Computed values

Q: What does HSE give for Zn2HgCd3Te6 [Cm] (+3% biaxial strain in the (100) plane, other dimensions held)?
A: The average nearest-neighbor distance is 2.789 angstrom, the shortest Cd–neighbor distance in the first coordination shell is 2.869 angstrom and the longest Cd–neighbour distance in the first coordination sphere is 2.902 angstrom.

Task: estimate the GGA-PBEsol result for anatase (titania) (+2% biaxial strain in the (001) plane, other dimensions held).
Answer: average nearest-neighbor distance 1.967 angstrom, shortest Ti–neighbor distance in the first coordination shell 1.967 angstrom and longest Ti–neighbour distance in the first coordination sphere 1.984 angstrom

Task: estimate the r²SCAN result for the (001) surface of WNiSi [Pnma] (6.9 Å film).
Answer: average nearest-neighbor distance 2.338 angstrom, slab thickness between the outermost nuclei 5.787 angstrom and closest atom–atom distance 2.241 angstrom

Task: estimate the r²SCAN result for ZrNbSb [I4/mmm] (+2% biaxial strain in the (100) plane, other dimensions held).
Answer: average nearest-neighbor distance 2.954 angstrom, shortest Sb–neighbor distance in the first coordination shell 2.947 angstrom and longest Sb–neighbour distance in the first coordination sphere 3.010 angstrom

Task: estimate the r²SCAN+rVV10 result for a sheet of V2CdCl6 [C2/m] (1 layer) (remark: not the ground state).
Answer: average nearest-neighbor distance 2.504 angstrom, geometric thickness (center to center of the outermost atoms) 2.864 angstrom, unit cell dimension a 3.672 angstrom and lattice constant b 19.21 angstrom

Q: What does r²SCAN+D3(BJ) give for CuC2N3 (copper(I) dicyanamide) [Cmcm] (+1.2% shear strain between [001] and [100])?
A: The average nearest-neighbor distance is 1.293 angstrom, the shortest Cu–neighbor distance in the first coordination shell is 1.797 angstrom and the longest Cu–neighbour distance in the first coordination sphere is 1.797 angstrom.

Task: estimate the r²SCAN result for the (100) PtRb2As2 surface [Cmcm] (6.6 Å film).
Answer: average nearest-neighbor distance 2.812 angstrom, slab thickness between the outermost nuclei 5.459 angstrom and closest atom–atom distance 2.441 angstrom

Task: estimate the r²SCAN result for Hf2C [P-3m1] (remark: doubtful).
Answer: average nearest-neighbor distance 2.270 angstrom

Task: estimate the HSE result for the (001) surface of CsAuSe3 [C2/c] (3.5 Å film).
Answer: average nearest-neighbor distance 2.658 angstrom, slab thickness between the outermost nuclei 2.692 angstrom and closest atom–atom distance 2.356 angstrom

Task: estimate the r²SCAN result for a 2D slab of ZrHfS2Te2 (+1.5% uniaxial strain in its plane, at right angles to a shortest lattice vector, other dimensions held).
Answer: average nearest-neighbor distance 2.664 angstrom, geometric thickness (center to center of the outermost atoms) 3.732 angstrom, shortest S–neighbor distance in the first coordination shell 2.543 angstrom and longest S–neighbour distance in the first coordination sphere 2.589 angstrom

Q: What does r²SCAN give for Zn3Hg2SeTe4 [R3m] (on the lattice of Cd2Zn3SeTe4)?
A: The average nearest-neighbor distance is 2.648 angstrom and the mean distance d_avg of the 4 nearest atoms from the Hg site is 2.734 angstrom.

Task: estimate the r²SCAN result for the (100) SnScSr surface [P4/nmm] (7.2 Å film).
Answer: average nearest-neighbor distance 3.107 angstrom, slab thickness between the outermost nuclei 4.685 angstrom and closest atom–atom distance 2.871 angstrom